First-principles data

| formula | symmetry | system | functional | remark | formation energy from the elements [eV/atom] |
|---|---|---|---|---|---|
| Zr2V2SnSi | P4mm | - | DFT-r2SCAN | - | -0.57 |
| K2InGaO4 | I-4 | - | DFT-r2SCAN | - | -1.87 |
| VRhPd | I4mm | - | DFT-r2SCAN | - | -0.30 |
| Ho2CuGe4O12 | P-1 | - | DFT-r2SCAN | - | -2.30 |
| Ti4Pd2Zn5 | P2/m | - | DFT-r2SCAN | - | -0.32 |
| ZnCN2 | Cmc21 | - | r2SCAN+rVV10 | - | -0.15 |
| La0.5Sc0.5VO4 | I41/amd | randomly mixed alloy | DFT-r2SCAN | - | -3.17 |
| triple perovskite Ba3CoTa2O9 | - | - | r2SCAN+U | - | -3.15 |
| CaNb3In2 | P4/mmm | - | DFT-r2SCAN | - | -0.22 |
| W2Mo4AlGa | P1 | - | r2SCAN+SOC | doubtful: it includes the strain energy of another functional's geometry | -0.15 |
| TbPt3Zn2 | P63/mmc | - | DFT-r2SCAN | - | -0.91 |
| ScTiIr2 | Cmmm | - | MACE-MPA-0 (machine-learned potential) | doubtful: it relaxed to a cell whose proportions differ from the given one's by over 8% | -0.88 |
| rock salt UO | - | - | PBE0 | - | -2.66 |
| BaW2O4(AsO4)2 | P21/c | - | DFT-r2SCAN | - | -2.08 |
| LaRhGa4 | Pmma | - | DFT-r2SCAN | - | -0.68 |
| Sr4V3O10 | I4/mmm | - | r2SCAN+U | - | -2.97 |
| Co2CuSn | Amm2 | - | DFT (LDA) | doubtful: it includes the strain energy of another functional's geometry | 0.03 |
| HfZr2Ni2Pt2As4 | Pm | - | DFT-r2SCAN | - | -0.88 |
| CH2ON4 | P41212 | - | r2SCAN+rVV10 | - | -0.17 |
| Ag2AlBS4 | I-4 | - | DFT-HSE06 | - | -0.61 |
| V5Te4 | C2/m | - | DFT-r2SCAN | - | -0.54 |
| MnNi5 | Cmmm | - | DFT-r2SCAN | - | -0.13 |
| PtSn4 | Ccce | - | MS-B86bl | - | -0.33 |
| Si4GeSn3 | Cm | - | PBEsol+SOC | doubtful: it includes the strain energy of another functional's geometry | 0.14 |
| HoErOsB6 | Pbam | - | r2SCAN+rVV10 | - | -0.79 |
| MgCd2Hg2Te5 | Cm | - | DFT-PBEsol | - | -0.37 |
| half-Heusler TiPtSn | F-43m | - | DFT-r2SCAN | - | -0.94 |
| full-Heusler Ru2MnSi | - | - | DFT-PBEsol | - | -0.45 |
| Mn6Cr9O20 | Cm | - | r2SCAN+U | - | -2.31 |
| Cs2CeNp2Se6 | C2/m | - | r2SCAN+rVV10 | - | -1.83 |
| TlAg2IF2 | P21/m | - | DFT-r2SCAN | - | -1.11 |
| RuBe2 | P63/mmc | - | DFT-r2SCAN | - | -0.34 |